DFT results

Crystal; Symmetry; Functional; Static dielectric constant κ
Mg₂V₃O₈ (magnesium vanadium oxide); C2/m; r2SCAN+U and HSE06; 24